First-principles data

chalcopyrite CuAlSe₂, uniaxial strain ∥ [110]: +2.25%, transverse dimensions constant
functional: PBEsol
lowest q = 0 optical phonon frequency ν_opt (minus sign if imaginary): 62.32 1/cm

In5As4Sb (R3m), +1.5% uniaxial strain along [11-20], other dimensions held
functional: r²SCAN
lowest q = 0 optical phonon frequency ν_opt (minus sign if imaginary): 29.02 1/cm

cubic CaAg₂In (No. 225)
functional: HSE06
lowest q = 0 optical phonon frequency ν_opt (minus sign if imaginary): 66.18 1/cm

monoclinic Mg₂Zn₂Se₃Te (No. 5), keeping the Cd₂Zn₂Se₃Te lattice
functional: r²SCAN
lowest q = 0 optical phonon frequency ν_opt (minus sign if imaginary): 73.16 1/cm

tetragonal SrMg₂InSn (No. 107), +1.8% shear, axes [110] and [001]
functional: r²SCAN
lowest q = 0 optical phonon frequency ν_opt (minus sign if imaginary): 73.06 1/cm

tetragonal Ag₅Cu₃ (No. 123), -1.5% axial strain in the [110] direction
functional: PBEsol
lowest q = 0 optical phonon frequency ν_opt (minus sign if imaginary): 49.86 1/cm

chalcostibite CuSbS2 (Pnma), -2.4% uniaxial strain along [010], other dimensions held
functional: HSE06
lowest q = 0 optical phonon frequency ν_opt (minus sign if imaginary): 33.68 1/cm

trigonal HfPtS₄ (No. 164), +2% (0001) biaxial strain, out-of-plane dimension fixed
functional: rVV10
lowest q = 0 optical phonon frequency ν_opt (minus sign if imaginary): 25.04 1/cm

triclinic NaAuCdSiS₂Se₂ (No. 1)
functional: PET-MAD-S 1.6 (machine-learned potential)
lowest q = 0 optical phonon frequency ν_opt (minus sign if imaginary): 45.88 1/cm

triclinic C₁₀H₂₀MgO₁₂ (No. 2), at 0.5 GPa
functional: PET-OMat-S+D3(BJ) (machine-learned potential)
lowest q = 0 optical phonon frequency ν_opt (minus sign if imaginary): 60.45 1/cm

cubic ScCo₄Zn (No. 216), +3% axial strain in the [111] direction
functional: r²SCAN
lowest q = 0 optical phonon frequency ν_opt (minus sign if imaginary): 119.8 1/cm

rhombohedral HgZn₄SSe₄ (No. 160)
functional: PBEsol
lowest q = 0 optical phonon frequency ν_opt (minus sign if imaginary): 22.04 1/cm
lattice thermal conductivity κL along c at room temperature: 0.436 W m⁻¹ K⁻¹

monoclinic C₆Br₄S₄ (No. 14)
functional: rVV10
lowest q = 0 optical phonon frequency ν_opt (minus sign if imaginary): 13.39 1/cm

cubic FeIrRhGe (No. 216)
functional: r²SCAN
remark: doubtful
lowest q = 0 optical phonon frequency ν_opt (minus sign if imaginary): -62.93 1/cm

β-Mn₂V₂O₇, ε_biax = -0.8% in the (001) plane
functional: GAM
lowest q = 0 optical phonon frequency ν_opt (minus sign if imaginary): 63.19 1/cm

orthorhombic Li₃PSe₄ (No. 31)
functional: r²SCAN
lowest q = 0 optical phonon frequency ν_opt (minus sign if imaginary): 43.47 1/cm

Rb4Br3I (Cmmm)
functional: LC-ωPBE
lowest q = 0 optical phonon frequency ν_opt (minus sign if imaginary): 30.25 1/cm

β-HgS (F-43m), +3% biaxial strain in the (001) plane, other dimensions held
functional: LDA+SOC
lowest q = 0 optical phonon frequency ν_opt (minus sign if imaginary): 150.0 1/cm

NaYSeTe (R3m)
functional: PBEsol
lowest q = 0 optical phonon frequency ν_opt (minus sign if imaginary): 105.8 1/cm
mean high-frequency relative permittivity: 7.221
long-wavelength refractive index n∞ averaged over polarisation directions: 2.687
optical birefringence (extraordinary minus ordinary): -0.456

trigonal WMo₃Se₇Te (No. 156), at 4.5 GPa
functional: rVV10
lowest q = 0 optical phonon frequency ν_opt (minus sign if imaginary): 23.08 1/cm

tetragonal Cu₂Bi₂O₂SSe (No. 99), -1.2% axial strain in the [001] direction
functional: HSE06+D3(BJ)
lowest q = 0 optical phonon frequency ν_opt (minus sign if imaginary): 59.35 1/cm

tetragonal Ag₂GaBO₄ (No. 82), ε_biax = -0.75% in the (001) plane
functional: PBEsol
lowest q = 0 optical phonon frequency ν_opt (minus sign if imaginary): 54.48 1/cm

tetragonal Lu₅Co₄Cu (No. 123)
functional: r²SCAN
lowest q = 0 optical phonon frequency ν_opt (minus sign if imaginary): 41.33 1/cm

tetragonal LaCo₂Al₂B (No. 123)
functional: HSE06
lowest q = 0 optical phonon frequency ν_opt (minus sign if imaginary): 118.9 1/cm